Calculations on the (211) Au3La3Sb4 surface in #220 (outermost layer Sb, subsurface La, from the bulk band edges) with DFT-HSE06 yield a conduction band minimum below the vacuum level of 3.4 eV.
With DFT-r2SCAN, we obtain for PuBa2Li2O6 in #166 a Li–O nearest-neighbor distance of 1.80 Å, a Pu–O nearest-neighbor distance of 2.06 Å and a Ba–O nearest-neighbor distance of 2.85 Å.
With r2SCAN+rVV10 with HSE06 band edges, we obtain for a PbO/ZrSe3 van der Waals heterostructure a conduction band offset Ec(PbO) − Ec(ZrSe3) of 2.55 eV.
With rVV10, we obtain for black phosphorus (P) (+1.5% shear strain between [100] and [001]) a lowest zone-center optical phonon frequency (negative if imaginary) of 129.9 cm-1.
With r2SCAN+rVV10, we obtain for AuRbSe in #51 an energy above the convex hull of 5 meV/atom, an E_coh of 3.26 eV/atom, a calculated density of 6.44 g/cm³ and a spin-orbit-corrected formation energy per atom of -0.799 eV/atom.
Calculations on In3IrSr in #74 with DFT-r2SCAN yield a theoretical band gap including spin-orbit coupling of 0.00 eV.
Calculations on a (100) slab of Zn4AgNi (about 13 Å thick ({001} on the underlying tetragonal axes), with Li for the outermost Zn) with DFT-PBEsol yield a mean density of states in a window of roughly ±0.2 eV centred on EF of 0.343 states/eV per atom.
With DFT-r2SCAN, we obtain for NaW2O9As in #19 an E(VB) − E(VB−1) of 0.00 eV.
Calculations on CoPd5Pt6 in Immm with DFT-r2SCAN yield a Pd–Pt nearest-neighbor distance of 2.70 Å, a Co–Pt nearest-neighbor distance of 2.72 Å, a distance between nearest palladium atoms of 2.73 Å and a distance between nearest platinum atoms of 2.74 Å.
With r2SCAN shifted to the HSE06 gap, we obtain for Eu2GeO7C in #2 a long-wavelength refractive index of 1.93, a high-frequency dielectric constant ε∞ of 3.72, an index of refraction at 589 nm of 2.05, a birefringence in the long-wavelength limit of 0.110, a double refraction for 589 nm light of 0.148 and a reciprocal dispersive power of 5.7.
With DFT-r2SCAN, we obtain for ZnRu3Mn3P4 in #187 a modulus of elasticity in shear of 65.0 GPa, a modulus of elasticity in tension of 173 GPa, a ν of 0.33, a calculated density of 7.45 g/cm³, a K of 165 GPa and an elastic anisotropy (universal index) of 0.25.
Calculations on Al3Co2W in #123 with DFT-r2SCAN yield a mean atomic volume of 13 Å^3/atom.
With r2SCANh, we obtain for Ga32As7P24N in P-43m a formation energy per atom of -0.5 eV/atom.
Calculations on PtCo4Ti in #216 with DFT-PBEsol yield a longitudinal sound speed in the polycrystalline material of 5.576 km s⁻¹, a polycrystalline shear wave velocity of 2.817 km s⁻¹ and a Debye temperature from elastic constants of 412.1 K.
With RPBE, we obtain for Ni16Mg6P7 in #225 (remark: −1.86 eV on another face) a ΔE_ads(CO) at the RPBE level of -1.54 eV.
With DFT-r2SCAN, we obtain for Sc3BBi in #65 a net spin moment of 0.1 μB per atom.